{"formula": "ordered Ga0.5Al0.5Sb", "sg": "P-4m2", "case": "Co at the Ga position (Co_Ga)", "xc": "r2SCAN+rVV10 with HSE06 band edges", "transition level above valence band (0/-1) [eV]": 0.09, "transition level below conduction band (0/-1) [eV]": 1.01}
{"formula": "Ca2TiO4", "sg": "Pnma", "case": "Nb at the Ti position (Nb_Ti)", "xc": "r2SCAN with HSE06 band edges", "transition level above valence band (0/-1) [eV]": 5.58}
{"formula": "wolframite-type ScTaO4", "sg": "P2/c", "case": "W on Ta's site", "xc": "HSE06", "transition level above valence band (+1/0) [eV]": 3.97, "transition level below conduction band (+1/0) [eV]": 1.85, "transition level above valence band (-2/-3) [eV]": 5.28, "transition level below conduction band (-2/-3) [eV]": 0.54}
{"formula": "ZnAsF5", "sg": "C2/c", "case": "interstitial F", "xc": "HSE06", "transition level above valence band (+1/-1) [eV]": 3.08, "transition level below conduction band (+1/-1) [eV]": 3.46}
{"formula": "Ba2LaTaO6", "sg": "C2/m", "case": "Ba-on-La antisite (Ba_La)", "xc": "r2SCAN with HSE06 band edges", "transition level above valence band (+1/0) [eV]": 0.81, "transition level below conduction band (+1/0) [eV]": 4.28}
{"formula": "Ba5SnTe6", "sg": "C2/m", "case": "In at the Sn position (In_Sn)", "xc": "r2SCAN+rVV10 with HSE06 band edges", "transition level above valence band (+1/0) [eV]": 0.94, "transition level below conduction band (+1/0) [eV]": 1.35, "transition level above valence band (0/-1) [eV]": 0.95, "transition level below conduction band (0/-1) [eV]": 1.35}
{"formula": "InGaZnO4", "sg": "P2/m", "case": "defect pair of the F interstitial and W at the In position (F_i–W_In), ordered alloy structure", "xc": "PBE0", "transition level above valence band (+2/+1) [eV]": 2.69}
{"formula": "Bi2Si3O9", "sg": "P63/m", "case": "Sm on Bi's site", "xc": "r2SCAN with HSE06 band edges", "remark": "4f levels left out", "transition level above valence band (+1/0) [eV]": 0.51, "transition level below conduction band (+1/0) [eV]": 4.58}